Calculated properties

formula, space group, system, method, remark, calculated band gap [eV]
C9H6CrO3 (benzene chromium tricarbonyl), "P2_1/m, No. 11", under 1 GPa pressure, DD-RSH-CAM, -, 5.96
Ac1 Ir1 Ru1 Si2, "I-4m2, No. 119", -, HSE06, -, 0.00
Ba1 O4 Sr3, "P6_3/mmc, No. 194", -, DD-PBE0, -, 4.46
Be1 Se7 Te1 Zn7, "R3m, No. 160", -, HSE06, -, 2.29
Ag2 Se3 Zr1, "P1, No. 1", -, r2SCAN, -, 0.99
Cd1 Mg1 Se1 Te1, "R3m, No. 160", -, GW (G0W0@r2SCAN), -, 2.30
Ni2 P2 Sm1, "Fmmm, No. 69", "(001) in-plane biaxial strain of +3%, no out-of-plane cell relaxation", HSE06, -, 0.00
Bi3 Ga1 Te6, "P2_1/c, No. 14", -, r2SCAN+rVV10, without spin-orbit coupling, 0.87
Na2AgPdBr6, P1, -, HSE06, -, 0.00
Al1 In1 O6 W1, "P312, No. 149", -2% equibiaxial strain in (10-10), r2SCAN+D3(BJ), -, 2.73
F7 O1 V2, "Cm, No. 8", -, HSE06, -, 3.48
Ba1 O6 Ta1 V1, "Pmc2_1, No. 26", -, HSE06, -, 2.72
Ba1 Cs2 Se4 Th1, "P2/m, No. 10", -, r2SCAN+rVV10, -, 2.18
Pt1 S2 Se2 Zr1, "P3m1, No. 156", same cell size and shape as TiPtS2Se2, GW (G0W0@r2SCAN), -, 0.65
Li13Si4, Pbam, -, HSE06, -, 0.00
As2 F7 K1, "P2_1/c, No. 14", -, r2SCAN+rVV10, -, 5.36